Calculated properties

Q: What does HSE give for tetragonal SnAlSc6 (space group P4/mmm) (+4.5% [001]/[100] shear strain)?
A: The theoretical band gap is 0.00 eV.

Q: What does LDA give for Li2GeF6 (space group P-31m)?
A: The theoretical band gap is 6.21 eV.

Q: What does HSE give for monoclinic In5SbAs2P2 (space group C2)?
A: The theoretical band gap is 0.71 eV.

Task: estimate the mBEEF result for tetragonal Cr5Ta3 (space group P4/mmm).
Answer: theoretical band gap 0.00 eV

Q: What does r2SCAN+rVV10 give for monoclinic CuCr5 (space group P2/m)?
A: The theoretical band gap is 0.00 eV.

Q: What does HSE give for tetragonal MgKH2F (space group P4/mmm)?
A: The theoretical band gap is 4.26 eV.

Q: What does LDA give for tetragonal Pd5PtAs (space group P4/mmm) (ε_biax = +1.5% in the (001) plane)?
A: The theoretical band gap is 0.00 eV.

Task: estimate the HSE result for Cs3RbCa2F9 (space group P-3m1).
Answer: theoretical band gap 0.00 eV